| Compound | Symmetry | Theory | Remark | Result |
|---|---|---|---|---|
| Sc2NbPt6Ni3 | C2/m | r2SCAN+rVV10 | - | volume of the conventional unit cell (Z = 2) 347.5 Å³ |
| ScSbO₃ | R3̄ | MACE-MPA-0 (machine-learned potential) | doubtful: it relaxed to a cell whose proportions differ from the given one's by over 8% | unit cell volume (hexagonal axes) 458.1 Å³; number of atoms in the cell 30; volume per atom 15.27 Å³ |
| Ta₂NbAu | P4/mmm | MS1 | - | unit cell volume 69.69 Å³; number of formula units Z 1 |
| Th₃MnBi₄N₂ | P4/nmm | r²SCAN | - | volume of the unit cell 519.0 Å³; number of atoms in the cell 20; volume per atom 25.95 Å³ |
| ordered PtNiSi₀.₅Ge₁.₅ | I4mm | PET-OMat-S (machine-learned potential) | - | unit cell volume 233.1 Å³; number of atoms in the cell 16 |
| mullite-type Bi₂Ga₄O₉ | - | BLYP | - | cell volume V (Z = 2) 425.4 Å³; volume per atom 14.18 Å³ |
| Sc3GaO6 | Ia-3 | r2SCAN+U | - | volume of the unit cell 912.8 Å³; number of atoms in the cell 80 |
| Ti₆PdSe₂ | P6̄2m | N12 | - | volume of the unit cell 140.4 Å³; number of formula units Z 1 |
| ordered In₀.₅Al₀.₅BSb₂ | Pmm2 | PET-MAD-S 1.6 (machine-learned potential) | - | volume of the unit cell (8 atoms) 195.8 Å³; volume per atom 24.48 Å³ |
| YNb2B6 | P6/mmm | PBEsol | - | volume of the conventional unit cell (9 atoms) 88.26 Å³ |
| ZrAgCuSn | F4̄3m | MACE-MPA-0 (machine-learned potential) | - | cell volume (Z = 4) 296.0 Å³ |
| Nb2In2C | R-3m | r²SCAN | - | volume of the conventional unit cell (hexagonal axes) 266.2 Å³; number of atoms in the cell 15 |